With DFT-r2SCAN, we obtain for Mo3WS12 (P1) an electron effective mass m* of 0.83 m0.

Calculations on Sr2MnTiO5 (#46) with r2SCAN+U yield an electron effective mass m* of 0.79 m0.

With SCAN, we obtain for MgAgScTe3 (#8) (remark: doubtful) an electron effective mass m* of 1.39 m0.

Calculations on Ba6SnGe2 (Immm) with DFT-r2SCAN yield an electron effective mass m* of 1.00 m0.

With DFT-r2SCAN, we obtain for Zn4FeSe5 (#160) an electron effective mass m* of 14.00 m0.

With r2SCAN+rVV10, we obtain for C6H13Cl2NO5 (#4) an electron effective mass m* of 11.00 m0.

Calculations on Cs3Ag2ScCl8 (#164) with r2SCAN+rVV10 yield an electron effective mass m* of 19.00 m0.

Calculations on BaIn2Te2Se2 (#5) with DFT-PBEsol (remark: doubtful) yield an electron effective mass m* of 0.29 m0.